DFT results

r2SCAN+rVV10 predicts that Cs₂ZnFeO₄ (I-4) has a conventional cell volume of 279.5 Å³ and a number of formula units Z of 2.
PBE+D3(BJ) predicts that Sn₄S₃Se₅ (Cm) has a unit-cell volume (24 atoms) of 591.6 Å³ and a volume per atom of 24.65 Å³.
DFT (r2SCAN) gives LiB₂PN₄ (I-42m) a cell volume of 114.2 Å³ and a number of formula units Z of 2.
PBE+D3(BJ) gives KHgSb (P6₃/mmc) (remark: doubtful: it relaxed to a cell whose proportions differ from the given one's by over 8%) a volume of the conventional unit cell of 188.4 Å³ and a number of atoms in the cell of 6.
TPSS gives HfPtNiAl (F-43m) a volume of the conventional unit cell (Z = 4) of 244.2 Å³.
PET-OMAD-S (machine-learned potential) gives lithium nitrate (R-3c) a unit cell volume (hexagonal axes) of 283.9 Å³, a number of formula units Z of 6 and a volume per atom of 9.465 Å³.
DFT-PBEsol predicts that NaInTe₂ (I4/mcm) has a cell volume V of 481.3 Å³ and a number of formula units Z of 4.
DFT (r2SCAN) gives UNbC₂ (R-3m) a unit cell volume (hexagonal axes, Z = 3) of 156.5 Å³.
DFT-PBEsol predicts that CrAu₅ (P4/mmm) (remark: not the ground state) has a unit cell volume of 99.60 Å³ and a number of atoms in the cell of 6.
rev-vdW-DF2 predicts that HgSbNI₂ (Amm2) has a cell volume V of 332.8 Å³, a number of atoms in the cell of 10 and a volume per atom of 33.28 Å³.
revTPSS gives C12A7 (I-4) a volume of the conventional unit cell of 1735 Å³ and a number of atoms in the cell of 118.
hybrid DFT (HSE06) predicts that Al₄C₂SSe (I-4) has a conventional cell volume of 252.1 Å³ and a number of formula units Z of 2.
DFT (r2SCAN) predicts that CoAg (P3m1) has a unit-cell volume of 56.64 Å³, a number of formula units Z of 2 and a volume per atom of 14.16 Å³.
DFT (r2SCAN) gives Cs₂PbF₂Br₄ (C2/m) a unit cell volume of 618.3 Å³, a number of atoms in the cell of 18 and a volume per atom of 34.35 Å³.
DFT-PBEsol predicts that Sr₂RhFeSi₂ (P-4m2) has a conventional cell volume of 137.5 Å³ and a number of atoms in the cell of 6.
DFT (r2SCAN) gives rutile tin dioxide (P4₂/mnm) a unit cell volume (Z = 2) of 72.87 Å³.